DFT results

kaolinite (H<sub>4</sub>Al<sub>2</sub>Si<sub>2</sub>O<sub>9</sub>) by HSE06+D3 => cell volume 162.8 Å³, number of atoms in the cell 17, volume per atom 9.577 Å³
MgLa<sub>2</sub>Ag [Fm-3m] by PBEsol+SOC => cell volume 449.1 Å³, number of atoms in the cell 16
lithium potassium sulphate [I-4] by HSE06 => cell volume 205.5 Å³, number of formula units Z 2
LiTiIrSn [F-43m] by BLYP => cell volume (Z = 4) 263.3 Å³, volume per atom 16.46 Å³
thortveitite-type scandium digermanate by r2SCAN => cell volume 274.3 Å³, number of atoms in the cell 22
CrAu<sub>7</sub> [Fm-3m] by PET-OMat-S (machine-learned potential) => cell volume (32 atoms) 563.1 Å³
CaY<sub>2</sub>Pd<sub>3</sub> [P4/mmm] by r2SCAN => cell volume (Z = 1) 129.9 Å³
TaNbO<sub>5</sub> [Pm] by PBEsol => cell volume (7 atoms) 95.87 Å³